With r2SCAN, we obtain for LaYCo2Si4 in Pm a states at the Fermi level of 0.40 per eV per atom.
Calculations on Na3NbS4 in P-421c with HSE06 yield a calculated band gap of 2.71 eV.
Calculations on Fr1 Ga1 S2 in C2/c with r2SCAN+rVV10 yield a nearest neighbours (Ga–S) of 2.28 Å and a nearest neighbours (Fr–S) of 3.69 Å.
Calculations on Ba4 Fe3 Hg1 O32 S8 in P3̄ with r2SCAN+U yield a volume of 13.9 Å³/atom.
With r2SCAN, we obtain for Mg2 O5 Te1 in C2/c a mean phonon frequency (Mg) of 322 cm-1, a mean phonon frequency (Te) of 261 cm-1 and a mean phonon frequency (O) of 477 cm-1.
With r2SCAN+rVV10, we obtain for amorphous Sb36Te64 (remark: a learned potential made the glass) a density of 5.869 g/cm³, a Young's modulus of 20.351 GPa and a formation energy of 0.014 eV/atom.
With r2SCAN, we obtain for C3 Si2 Ti1 in P3m1 (+0.5% biaxial strain in the (10-10) plane) an energy relative to the unstrained cell of 0.769 meV/atom and a mean in-plane stress, positive in tension of 2.287 GPa.
Calculations on S6 Ta3 Ti1 in P6₃22 with r2SCAN yield a states at the Fermi level of 0.079 per eV per atom.
With DD-r2SCANH, we obtain for Br1 H4 K5 in R3̄m a calculated smallest direct gap of 6.291 eV and a median energy of the optical transitions of 10.51 eV.
Calculations on As2 O6 Sr1 in C2/m with r2SCAN yield a formation energy of -1.76 eV/atom.
With r2SCAN, we obtain for Ba2PtGe3 in Fmmm a volume of 27.2 Å³/atom.
Calculations on the hydrogen-hydrogen pair (Hᵢ–Hᵢ) in zircon (ZrSiO₄) with PBE0 yield a transition level above valence band (+2/0) of 4.24 eV and a transition level above valence band (0/-2) of 5.99 eV.
With PBEsol, we obtain for BaAgAlF6 in P312 (at 6 GPa) an onset of strong absorption (10 per μm) of 6.418 eV, a reflectance at 589 nm of 4.924 %, a refractive index at 589 nm of 1.570, an extinction coefficient at 589 nm of 0.000, a refractive index at 193 nm of 1.886 and an extinction coefficient at 193 nm of 0.150.
With r2SCAN shifted to the HSE06 gap, we obtain for H9 Na1 Rb1 Re1 in Pnma an onset of direct absorption at 1 per μm of 6.69 eV, a calculated onset above band gap of 0.07 eV, an onset of direct absorption at 10 per μm of 6.87 eV, a direct absorption at 589 nm of 0.00 per μm and an efficiency of an ideal solar cell 0.5 μm thick by direct absorption of 0.0 %.
With r2SCAN+rVV10 with HSE06 band edges, we obtain for a substitutional aluminum impurity at the tin site (AlSn) in Cd1 Cu2 S2 Sn1 Te2 in Fmm2 a transition level above valence band (0/-1) of 0.03 eV and a transition level below conduction band (0/-1) of 0.53 eV.
With r2SCAN, we obtain for Cu1 Gd2 In3 Pt2 Y1 in Amm2 an electrons per atom (filled shells, Pt 5d) of 9.0, a band centre from the Fermi level (filled shells, Pt 5d) of -3.37 eV, an electrons per atom (filled shells, Cu 3d) of 9.7, a band centre from the Fermi level (filled shells, Cu 3d) of -3.34 eV, an electrons per atom (filled shells, In 5s) of 1.2 and a band centre from the Fermi level (filled shells, In 5s) of -5.83 eV.
Calculations on La1 O3 Y1 in Ibca with r2SCAN yield a strongest Raman line of 334 cm-1, a strongest Raman line percent of area of 21, a strongest Raman line efficiency of 77 ×10⁻⁹ per cm per sr, a total Raman efficiency of 360 ×10⁻⁹ per cm per sr and a mean electronic permittivity of 3.90.
Calculations on Mn1 Rh5 Zn6 in Immm with r2SCAN (remark: metallic, and in good metals electrons carry most of the heat) yield a bulk over shear modulus of 2.32, a longitudinal sound speed of 5.28 km/s, a transverse sound speed of 2.76 km/s, a mean sound speed of 3.09 km/s, a Debye temperature of 387 K and a minimum lattice thermal conductivity of 1.1 W/(m K).
With r2SCAN, we obtain for Al1 Ge4 Y4 in C2/m an interband ε2 (0.5 eV) of 50, an interband ε2 (0.75 eV) of 33, an interband ε2 (1 eV) of 22, an interband ε2 (1.25 eV) of 15, an interband ε2 (1.5 eV) of 15 and an interband ε2 (2 eV) of 18.
With PET-OMat-S (machine-learned potential), we obtain for Ni1 Ta3 in Pm3̄n (on the lattice of Ta3Ru) a shear modulus (Hill average) of 66.91 GPa, a Young's modulus (Hill average) of 175.8 GPa, an elastic constant C11 of 286.9 GPa, an elastic constant C12 of 92.92 GPa, an elastic constant C44 of 51.98 GPa and a Poisson's ratio (Hill average) of 0.314.
With evGW@r2SCAN, we obtain for Cd4 Ge1 O8 Si1 in P2/m (on the lattice of Cd4SnSiO8) a calculated band gap of 2.01 eV.
Calculations on Ga1 O6 Y3 in Cmc2₁ with r2SCAN yield an electron Frohlich coupling of 1.85, an electron polaron binding of 131 meV, an electron polaron mass of 0.69 m_e, a hole Frohlich coupling of 4.78, a hole polaron binding of 354 meV and a mean longitudinal polar phonon of 69 meV.
With r2SCAN, we obtain for Al1 B2 In1 P4 in Pm a highest zone-centre vibration of the computed cell of 724.5 cm⁻¹.
Calculations on Cl7 Fr2 P1 in Fm3̄m with r2SCAN+rVV10 yield a calculated band gap of 1.28 eV.